First-principles data

MgSbF5 [Immm] by PBEsol => unit cell volume (14 atoms) 206.9 Å³
rhombohedral LiVTe₂ [R-3m, #166] by PET-OMat-S (machine-learned potential) => volume of the conventional unit cell (hexagonal axes) 283.4 Å³, number of atoms in the cell 12
sillimanite (Al₂SiO₅) [Pnma, #62] by MACE-MPA-0 (machine-learned potential) => volume of the conventional unit cell 343.6 Å³, number of atoms in the cell 32
SrMgSi4 [P6/mmm] by PBEsol => unit-cell volume (6 atoms) 114.2 Å³, volume per atom 19.04 Å³
monoclinic WCuSi₂ [P2₁/m, #11] by r²SCAN => cell volume V 114.7 Å³, number of formula units Z 2, volume per atom 14.34 Å³
Ti3NbMn4 [Pmmm] by r²SCAN+rVV10 => cell volume 105.6 Å³, number of formula units Z 1
tetragonal Ti₃Mo₅ [P4/mmm, #123] by r²SCAN+SOC => volume of the conventional unit cell 125.5 Å³, number of formula units Z 1, volume per atom 15.68 Å³
YMg4In2 [P42/mnm] by r²SCAN => volume of the unit cell 336.8 Å³, number of atoms in the cell 14, volume per atom 24.06 Å³
Fe4IrNiSi2 [P-4m2] by LDA => volume of the conventional unit cell 87.72 Å³, number of atoms in the cell 8, volume per atom 10.97 Å³
Sc3AsS2 [Immm] by r²SCAN => unit-cell volume (12 atoms) 224.8 Å³
orthorhombic Ca₃Ag₄Au₄ [Immm, #71] by r²SCAN => volume of the unit cell (Z = 2) 490.4 Å³
trigonal Ba₅Ta₄O₁₅ [P-3m1, #164] by revTPSS => unit cell volume 344.2 Å³, number of formula units Z 1